First-principles data

Cu1 Y1 Zr2 [Immm, orthorhombic] by r²SCAN => reflectance (450 nm) 55 %, reflectance (550 nm) 54 %, reflectance (633 nm) 55 %, reflectance (650 nm) 56 %
Ir2 Mg8 Pd1 [Immm, orthorhombic] by r²SCAN => reflectance (450 nm) 51 %, reflectance (550 nm) 60 %, reflectance (633 nm) 63 %, reflectance (650 nm) 63 %
La6Sn2ON [Fm-3m] by r²SCAN+rVV10 => reflectance (450 nm) 42 %, reflectance (550 nm) 48 %, reflectance (633 nm) 46 %, reflectance (650 nm) 46 %
Mg3 Pd2 Sc1 [Pmc21, orthorhombic] by r²SCAN => reflectance (450 nm) 59 %, reflectance (550 nm) 65 %, reflectance (633 nm) 69 %, reflectance (650 nm) 69 %
W2Pd3Pt4 [C2/m] by r²SCAN => reflectance (450 nm) 67 %, reflectance (550 nm) 60 %, reflectance (633 nm) 59 %, reflectance (650 nm) 59 %
In1 La2 Pt1 [Cmcm, orthorhombic] by r²SCAN => reflectance (450 nm) 40 %, reflectance (550 nm) 52 %, reflectance (633 nm) 55 %, reflectance (650 nm) 56 %
Al2 Au3 Pd3 [P-62m, hexagonal] by r²SCAN => reflectance (450 nm) 46 %, reflectance (550 nm) 47 %, reflectance (633 nm) 59 %, reflectance (650 nm) 63 %
C2 Hf4 In1 Sn1 [P-6m2, hexagonal] by r²SCAN => reflectance (450 nm) 47 %, reflectance (550 nm) 47 %, reflectance (633 nm) 51 %, reflectance (650 nm) 52 %
FeRhCu2 [I-4m2] by r²SCAN => reflectance (450 nm) 64 %, reflectance (550 nm) 58 %, reflectance (633 nm) 60 %, reflectance (650 nm) 61 %
As1 Ge2 Se3 Y6 [C2/m, monoclinic] by r²SCAN+rVV10 => reflectance (450 nm) 32 %, reflectance (550 nm) 33 %, reflectance (633 nm) 35 %, reflectance (650 nm) 35 %
ScNi3CuB [P6/mmm] by r²SCAN => reflectance (450 nm) 49 %, reflectance (550 nm) 56 %, reflectance (633 nm) 66 %, reflectance (650 nm) 67 %
Al3 Co1 Y2 [R-3m, rhombohedral] by r²SCAN => reflectance (450 nm) 49 %, reflectance (550 nm) 52 %, reflectance (633 nm) 56 %, reflectance (650 nm) 57 %
MnFe2Co3 [P4/mmm] by r²SCAN => reflectance (450 nm) 52 %, reflectance (550 nm) 53 %, reflectance (633 nm) 55 %, reflectance (650 nm) 55 %
LiYbS2 [R-3m] by r²SCAN => reflectance (450 nm) 16 %, reflectance (550 nm) 14 %, reflectance (633 nm) 12 %, reflectance (650 nm) 13 %
In3 La2 Pd4 [Cmce, orthorhombic] by r²SCAN => reflectance (450 nm) 47 %, reflectance (550 nm) 50 %, reflectance (633 nm) 56 %, reflectance (650 nm) 57 %
Ca1 Hf1 Mg14 [P-6m2, hexagonal] by r²SCAN => reflectance (450 nm) 79 %, reflectance (550 nm) 80 %, reflectance (633 nm) 78 %, reflectance (650 nm) 78 %
Cu1 Mg11 Y1 [C2/m, monoclinic] by r²SCAN => reflectance (450 nm) 78 %, reflectance (550 nm) 77 %, reflectance (633 nm) 74 %, reflectance (650 nm) 74 %
As3 Ba2 Hf1 [Cmcm, orthorhombic] by r²SCAN+rVV10 => reflectance (450 nm) 34 %, reflectance (550 nm) 32 %, reflectance (633 nm) 32 %, reflectance (650 nm) 32 %
Ga2 Mg1 Pd4 Sc1 [R-3m, rhombohedral] by r²SCAN => reflectance (450 nm) 42 %, reflectance (550 nm) 47 %, reflectance (633 nm) 46 %, reflectance (650 nm) 47 %
Ag6 Au1 Ga1 [P4/mmm, tetragonal] by r²SCAN => reflectance (450 nm) 85 %, reflectance (550 nm) 88 %, reflectance (633 nm) 87 %, reflectance (650 nm) 87 %
Fe1 Pd2 [Immm, orthorhombic] by r²SCAN => reflectance (450 nm) 64 %, reflectance (550 nm) 66 %, reflectance (633 nm) 64 %, reflectance (650 nm) 64 %
SrCu2Sb2 [C2/m] by r²SCAN => reflectance (450 nm) 49 %, reflectance (550 nm) 52 %, reflectance (633 nm) 51 %, reflectance (650 nm) 51 %
Ba2Pd4ZnSb3 [P-4m2] by r²SCAN => reflectance (450 nm) 31 %, reflectance (550 nm) 46 %, reflectance (633 nm) 60 %, reflectance (650 nm) 59 %
Al1 Ga1 Pd6 [Cmmm, orthorhombic] by r²SCAN => reflectance (450 nm) 54 %, reflectance (550 nm) 58 %, reflectance (633 nm) 60 %, reflectance (650 nm) 61 %